Computed values

K3 Si1 Te3 (space group C2/m, No. 12) was studied in r²SCAN and r²SCAN+rVV10, where its optical dielectric constant equals 4.56, its ionic contribution to the dielectric constant equals 3.32, its refractive index equals 2.13, its n$_{max}$ − n$_{min}$ equals 0.089, its normal-incidence reflectivity from ε$_∞$ equals 0.131 and its electronic polarizability volume equals 33.2 Å³ per formula unit.

Ag2 F8 Sr1 (space group I422, No. 97) was studied in DFT-r2SCAN, where its optical dielectric constant equals 2.54, its ionic contribution to the dielectric constant equals 2.33, its refractive index equals 1.60, its n$_{max}$ − n$_{min}$ equals 0.065, its normal-incidence reflectivity from ε$_∞$ equals 0.053 and its electronic polarizability volume equals 14.2 Å³ per formula unit.

Within DFT-HSE06, BaSiAs2 (space group I-42d) is found to have an optical dielectric constant of 9.62, a refractive index of 3.10, a n$_{max}$ − n$_{min}$ of 0.306, a normal-incidence reflectivity from ε$_∞$ of 0.262 and an electronic polarizability volume of 18.9 Å³ per formula unit.

Ag2 B2 S1 Se3 (space group C2, No. 5) was studied in DFT-r2SCAN, where its optical dielectric constant equals 7.92, its ionic contribution to the dielectric constant equals 2.37, its refractive index equals 2.81, its n$_{max}$ − n$_{min}$ equals 0.184, its normal-incidence reflectivity from ε$_∞$ equals 0.226 and its electronic polarizability volume equals 24.3 Å³ per formula unit.

Within DFT-HSE06, inverse weberite MnGaF$_5$·2H$_2$O is found to have an optical dielectric constant of 2.10, a refractive index of 1.45, a n$_{max}$ − n$_{min}$ of 0.032, a normal-incidence reflectivity from ε$_∞$ of 0.034 and an electronic polarizability volume of 8.58 Å³ per formula unit.

Within r²SCAN and r²SCAN+rVV10, TbH2Br (space group R-3m) is found to have an optical dielectric constant of 5.07, an ionic contribution to the dielectric constant of 4.71, a refractive index of 2.25, a n$_{max}$ − n$_{min}$ of 0.319, a normal-incidence reflectivity from ε$_∞$ of 0.148 and an electronic polarizability volume of 8.62 Å³ per formula unit.

Within DFT-HSE06, Bi1 F1 S1 (space group Pnma, No. 62) is found to have an optical dielectric constant of 7.68, a refractive index of 2.77, a n$_{max}$ − n$_{min}$ of 0.192, a normal-incidence reflectivity from ε$_∞$ of 0.221 and an electronic polarizability volume of 9.22 Å³ per formula unit.

Within DFT-HSE06, indium nitride (space group P6$_3$mc, No. 186) (remark: a coarse k-mesh leaves it low) is found to have a high-frequency permittivity ε$_∞$ of 6.8. In experiments on InN (wurtzite, P63mc), the electronic permittivity is 8.4 (300 K).

LiLa2VO6 (space group P-1) was studied in DFT-HSE06, where its optical dielectric constant equals 3.70, its refractive index equals 1.92, its n$_{max}$ − n$_{min}$ equals 0.058, its normal-incidence reflectivity from ε$_∞$ equals 0.100 and its electronic polarizability volume equals 15.8 Å³ per formula unit.

alpha-nickel molybdate was studied in DFT-HSE06, where its optical dielectric constant equals 4.37, its refractive index equals 2.09, its n$_{max}$ − n$_{min}$ equals 0.093, its normal-incidence reflectivity from ε$_∞$ equals 0.124 and its electronic polarizability volume equals 9.32 Å³ per formula unit.

Within DFT-HSE06, B1 F6 In1 Sr1 (space group P1, No. 1) is found to have an optical dielectric constant of 2.32, a refractive index of 1.52, a n$_{max}$ − n$_{min}$ of 0.046, a normal-incidence reflectivity from ε$_∞$ of 0.043 and an electronic polarizability volume of 11.0 Å³ per formula unit.

Br3 Cs1 Cu2 (space group Cmcm, No. 63) was studied in DFT-HSE06, where its optical dielectric constant equals 3.49, its refractive index equals 1.87, its n$_{max}$ − n$_{min}$ equals 0.066, its normal-incidence reflectivity from ε$_∞$ equals 0.091 and its electronic polarizability volume equals 18.1 Å³ per formula unit.

Within DFT-r2SCAN, Zr2RuPtSb2 (space group I-42d) is found to have an optical dielectric constant of 16.0, an ionic contribution to the dielectric constant of 7.44, a refractive index of 4.01, a n$_{max}$ − n$_{min}$ of 0.004, a normal-incidence reflectivity from ε$_∞$ of 0.361 and an electronic polarizability volume of 25.4 Å³ per formula unit.

Within r²SCAN+U and HSE06, Ca1 Fe2 O24 P6 Sb2 (space group R$\bar{3}$, No. 148) is found to have an optical dielectric constant of 2.92, an ionic contribution to the dielectric constant of 5.06, a refractive index of 1.71, a n$_{max}$ − n$_{min}$ of 0.013, a normal-incidence reflectivity from ε$_∞$ of 0.068 and an electronic polarizability volume of 41.3 Å³ per formula unit.

Ag1 F6 V1 (space group C2/m, No. 12) was studied in DFT-HSE06, where its optical dielectric constant equals 3.09, its refractive index equals 1.76, its n$_{max}$ − n$_{min}$ equals 0.103, its normal-incidence reflectivity from ε$_∞$ equals 0.076 and its electronic polarizability volume equals 11.3 Å³ per formula unit.

calcium zinc phosphate (space group P$\bar{1}$, No. 2) was studied in DFT-HSE06, where its optical dielectric constant equals 2.65, its refractive index equals 1.63, its n$_{max}$ − n$_{min}$ equals 0.036, its normal-incidence reflectivity from ε$_∞$ equals 0.057 and its electronic polarizability volume equals 13.9 Å³ per formula unit.